[SevenNet-0 (machine-learned potential)] MnP-type ruthenium monophosphide: cell volume (Z = 4) = 113.3 Å³
[r2SCAN] Cs2CuAlF6 in R-3m: cell volume (hexagonal axes, Z = 6) = 955.2 Å³, volume per atom = 15.92 Å³
[r2SCAN] ZnNbVO6 in Cm: cell volume = 209.0 Å³, number of formula units Z = 2
[TM] Pd3Te2 in R32: cell volume (hexagonal axes) = 311.6 Å³, number of formula units Z = 3
[PBEsol] Mg3Zr2O7 in Cmc21: cell volume (48 atoms) = 542.9 Å³, volume per atom = 11.31 Å³
[rev-vdW-DF2] HgZnTe2 in R3m: cell volume (hexagonal axes) = 397.4 Å³, number of atoms in the cell = 12
[HSE06] RbCuF6 in R-3: cell volume (hexagonal axes) = 378.0 Å³, number of formula units Z = 3
[HSEsol] η-Ti4Ni2O: cell volume (Z = 16) = 1392 Å³
[r2SCAN+rVV10] HP-potassium triborate: cell volume (72 atoms) = 725.8 Å³, volume per atom = 10.08 Å³
[r2SCAN] Ti3Cu2Al4 in C2/m: cell volume (18 atoms) = 269.6 Å³
[HSE06] BaSrPtI in P21/m: cell volume (Z = 2) = 286.2 Å³
[LAK] ZnCAs2 in R-3m: cell volume (hexagonal axes) = 271.1 Å³, number of atoms in the cell = 12
[r2SCAN] Sr3PCl3 in Pm-3m: cell volume (7 atoms) = 218.9 Å³
[r2SCAN] MgHg3O4 in P-4m2: cell volume (8 atoms) = 128.7 Å³, volume per atom = 16.09 Å³
[r2SCAN+rVV10] V3Se5 in P-1: cell volume (Z = 8) = 1279 Å³
[EAM (force field)] MgNi3PdAg4 in Imm2: cell volume (Z = 2) = 281.6 Å³